Simulation summary

| crystal | space group | system | method | result |
|---|---|---|---|---|
| Al₂SbAs | P4̄m2, No. 115 | Zr dopant on an Al site | the study of a defect (r²SCAN+rVV10, against HSE06's band edges) | defect formation energy E_f (E_F at midgap, most favorable chemical potentials) 2.23 eV |
| ZnIn₄P₄S | R3m, No. 160 | P on the S site | the study of a defect (r²SCAN+rVV10, against HSE06's band edges) | defect formation energy E_f (E_F at midgap, most favorable chemical potentials) -0.17 eV |
| Sn₃GeO₈ | Immm, No. 71 | P in an interstitial position | the study of a defect (r²SCAN, against HSE06's band edges) | defect formation energy E_f (E_F at midgap, most favorable chemical potentials) -0.29 eV; interstitial E_f at E_F = E_g/2 (elemental chemical potential) -2.11 eV |
| Cs₂Sn₂ICl₅ | Amm2, No. 38 | Te dopant on an I site | the study of a defect (r²SCAN+rVV10, against HSE06's band edges, with one trapped carrier's self-interaction removed) | defect formation energy E_f (E_F at midgap, most favorable chemical potentials) 0.26 eV; mid-gap defect formation energy minimised over sites and allowed chemical potentials 0.26 eV |